DFT results

Ag2TaNbO6 (space group R3, no. 146)
functional: r²SCAN
frequency of the most intense infrared-active mode: 170 cm⁻¹
integrated molar absorption coefficient of the strongest IR line: 6018 km/mol per formula unit
summed intensity of all IR-active modes per unit volume: 157.40 km/mol per Å³
fraction of the total IR intensity in the strongest line: 31 %
ω_max(Γ) without LO-TO splitting: 908 cm⁻¹